Q: What does r2SCAN+rVV10 give for ordered In₀.₂₅Al₀.₇₅P₀.₂₅Sb₀.₇₅ (space group Pmm2)?
A: The hole mass (harmonic mean over directions) is 0.192 m_e.

Task: estimate the vdW-DF2 result for C₅H₁₀N₂O₅ (space group C2/c) (P = 1.5 GPa) (remark: doubtful).
Answer: hole mass (harmonic mean over directions) 7.543 m_e

Q: What does HLE17 give for HfAu₂Rb₂S₄ (space group C222)?
A: The hole mass (harmonic mean over directions) is 0.867 m_e.

Q: What does AM05 give for demicheleite-(Cl) (bismuth thiochloride) (space group Pnma)?
A: The hole mass (harmonic mean over directions) is 0.766 m_e.

Task: estimate the AM05 result for ordered Mg₀.₂₅Zn₀.₇₅Se (space group P4̄m2).
Answer: hole mass (harmonic mean over directions) 0.297 m_e

Q: What does r²SCAN give for K₃ClI₂ (space group P3̄m1)?
A: The hole mass (harmonic mean over directions) is 1.265 m_e.

Q: What does GGA-PBEsol give for Zr₂Pb₃SrS₄Te₄ (space group Amm2) (remark: doubtful: the gap is so narrow that the bands may be inverted)?
A: The hole mass (harmonic mean over directions) is 0.446 m_e.

Task: estimate the SCAN+rVV10 result for Hf4PtS10 (space group C2/m).
Answer: hole mass (harmonic mean over directions) 0.899 m_e